Calculated properties

At the DFT-r2SCAN level, the potassium titanium arsenide KTiAs (P4/nmm, No. 129) shows a conventional cell volume (Z = 2) of 197.1 Å³ and a volume per atom of 32.85 Å³. At the DFT-PBEsol level, the potassium tantalum bismuth oxide K3TaBi2O9 (P4/mmm, No. 123) shows a unit cell volume (15 atoms) of 211.0 Å³. At the PBE0 level, geversite (PtSb2) shows a unit-cell volume (Z = 4) of 269.8 Å³. According to DFT-r2SCAN, Ni9Cu3Ge4P2 (P-62m) has a volume of the conventional unit cell (Z = 1) of 208.4 Å³.